Simulation summary

According to r2SCAN+SOC, Zr₃Mg in Fmmm has a theoretical band gap of 0.00 eV.